Calculated properties

At the HSE06 level, W on Ta's site in Bi7Ta3O18 [P1] (site 1a at 0.83 0.65 0.79) shows a trap level Et − Ev (+/0) of 2.81 eV, a trap depth Ec − Et (+/0) of 0.86 eV, a trap level Et − Ev (0/-) of 3.43 eV and a trap depth Ec − Et (0/-) of 0.23 eV.
According to HSE06, Ge(Cd) in orthorhombic CdAg2GeS4 [Pmn2_1] (remark: further charges may be stable) has a trap level Et − Ev (2+/0) of 0.60 eV and a trap depth Ec − Et (2+/0) of 1.16 eV.